{"compound": "B2 Br1 Cl1 O6 Sr4", "space_group": "P3m1, trigonal", "system": "constrained to the Ba4B2O6BrCl lattice", "method": "DFT (r2SCAN)", "remark": "without LO-TO splitting", "ω_max(Γ) [cm-1]": 1184}
{"compound": "Mg1 Mo1 O6 Ti1", "space_group": "P4_2nm, tetragonal", "method": "DFT (r2SCAN)", "in-plane (ab) electron effective mass [m₀]": 2.5, "effective electron mass in the c direction [m₀]": 1.2}
{"compound": "LiBeBO3", "space_group": "P-1", "system": "(001) surface", "method": "HSE06, as a correction to r²SCAN+rVV10", "surface HSE06 ionization potential [eV]": 7.68, "depth of the HSE06 conduction band edge below the vacuum level at the most stable surface [eV]": -0.54}
{"compound": "Ge2 La1 Pd5", "space_group": "Immm, orthorhombic", "method": "DFT (r2SCAN)", "volume [Å³/atom]": 18}
{"compound": "Ag1 Mg1 Pd2", "space_group": "Fm-3m, cubic", "method": "EAM (force field)", "elastic constant C11 [GPa]": 113.6, "elastic constant C12 [GPa]": 120.0, "elastic constant C44 [GPa]": 70.15}
{"compound": "C2 Hf3 N1", "space_group": "I4/mmm, tetragonal", "method": "DFT (r2SCAN)", "computed energy band gap [eV]": 0.0}
{"compound": "Co4 Ge3 Sb6 Te3", "space_group": "R-3, rhombohedral", "system": "(01-12) facet, without spin polarization", "method": "DFT (r2SCAN)", "remark": "may be polar", "γ_surf [J m⁻²]": 0.9}
{"compound": "C6H9N3S", "space_group": "P-1, triclinic", "method": "r²SCAN+rVV10", "ΔH_f [eV per atom]": -0.1}
{"compound": "Zn3Al5", "space_group": "P4/mmm", "system": "(001) surface, ending in Zn over Zn and Zn and, on the other side, ending in Al over Al, Al, Al and Al", "method": "DFT (r2SCAN)", "average surface energy [J m⁻²]": 1.06, "mean tensile surface stress τ (in-plane average) [N/m]": 1.8}
{"compound": "bilayer with WSSe on top of MoO3", "method": "r²SCAN+rVV10", "remark": "unreliable, as it has next to no gap", "interfacial binding energy (E_b) [meV/Å²]": 13.94}
{"compound": "Al2 O6 Pt1 Sn1", "space_group": "R3, rhombohedral", "method": "DFT (PBEsol)", "remark": "without LO-TO splitting", "ω_max(Γ) [cm-1]": 653}
{"compound": "Cd1 F6 Na1 Y1", "space_group": "P3, trigonal", "method": "DFT (r2SCAN)", "volume [Å³/atom]": 12}
{"compound": "Sr3WN4", "space_group": "Pmn21", "method": "DFT (r2SCAN)", "E_above_hull [meV/atom]": 49, "E_coh [eV per atom]": 5.20, "mass per unit volume [g/cm³]": 5.38, "formation energy per atom including spin-orbit coupling [eV per atom]": -1.128}
{"compound": "LaNiRuP2", "space_group": "I-4m2", "method": "DFT (r2SCAN)", "mean-field ordering temperature [K]": 99, "θ_CW [K]": 99, "total magnon bandwidth W_mag [meV]": 142}
{"compound": "(BixCr1−x)2S3 (x = 0.9585)", "space_group": "P1, triclinic", "system": "random alloy", "method": "r²SCAN+rVV10", "remark": "The cell didn't keep the structure that is given, since its atoms moved up to 1.2 Å from their sites, so its values are those of a distorted form", "mixing enthalpy ΔH_mix [meV/atom]": 17.3, "ΔH_mix/[x(1 − x)] [eV per shared site]": 1.083, "total spin moment per atom [μB/atom]": 0.05, "mass per unit volume [g/cm³]": 6.34, "relative volume deviation from Vegard's law [%]": 5.7}
{"compound": "Ag1 Cl6 Fr2 Mo1", "space_group": "Fm-3m, cubic", "method": "hybrid DFT (HSE06)", "computed min. direct gap [eV]": 2.81}
{"compound": "amorphous AlSiBaOx (Al:Si:Ba = 58:35:7)", "method": "r²SCAN+rVV10", "remark": "a learned potential made the glass", "amorphous limit of thermal conductivity (Cahill–Pohl) at room temperature [W/m-K]": 1.1, "Cahill-Pohl minimum thermal conductivity at high temperature [W/m-K]": 1.3, "longitudinal speed of sound [km/s]": 6.27, "shear wave speed [km/s]": 3.50}
{"compound": "In3 Sb3 Ti10", "space_group": "P-62m, hexagonal", "method": "DFT (r2SCAN)", "CIE L*": 76, "a*": 2, "b* (CIELAB color)": 8, "chroma in the CIE L*a*b* colour space": 9}
{"compound": "C8H16B2CaN4", "space_group": "Ccce, orthorhombic", "method": "r²SCAN+rVV10 shifted to the HSE06 gap", "direct optical absorption onset E_onset at 1 μm⁻¹ [eV]": 4.42, "computed E_onset − E_g [eV]": 0.15, "direct optical absorption onset E_onset at 10 μm⁻¹ [eV]": 4.63, "direct absorption coefficient at 589 nm [per μm]": 0.00, "ideal solar cell efficiency for a 0.5 μm thick absorber with direct absorption only [%]": 0.0}
{"compound": "Au14 Ga1 Ge1", "space_group": "Amm2, orthorhombic", "method": "DFT (r2SCAN)", "Drude plasma frequency [eV]": 5.78, "Fermi velocity v_F (rms) [×10⁵ m/s]": 9.09, "figure of merit ρ_0λ [×10⁻¹⁶ Ω m²]": 14.1, "plasma frequency along the direction where it is lowest [eV]": 5.61, "plasma frequency along the direction where it is highest [eV]": 6.01, "product of resistivity and electron mean free path along the most favourable axis [×10⁻¹⁶ Ω m²]": 12.8}
{"compound": "half-Heusler HfIrBi", "space_group": "F-43m", "system": "electrons", "method": "HSE06 + spin-orbit coupling", "maximum PF/τ at room temperature [×10¹⁰ W/(m K² s)]": 0.74, "maximum PF/τ at 600 K [×10¹⁰ W/(m K² s)]": 2.9, "maximum PF/τ at 900 K [×10¹⁰ W/(m K² s)]": 6.1}
{"compound": "ML GeSe contacted by Hf(0001)", "method": "r²SCAN+rVV10 with HSE06 band edges", "remark": "the sheet didn't stay whole; this method failed a lab check: a barrier's change between two contacts, against spectra", "Schottky barrier height for electrons [eV]": 1.24, "Schottky barrier height for holes [eV]": 0.626}
{"compound": "BaCoGe", "space_group": "P4/nmm", "method": "r²SCAN+rVV10", "density of states at the Fermi level [per eV per atom]": 0.49}
{"compound": "inverse Heusler Fe2CoGe", "system": "(100) facet, outermost layer FeCo, subsurface FeGe and, on the other side, outermost layer FeGe, subsurface FeCo", "method": "DFT (r2SCAN)", "average surface energy [J m⁻²]": 2.11, "mean tensile surface stress τ (in-plane average) [N/m]": 2.9}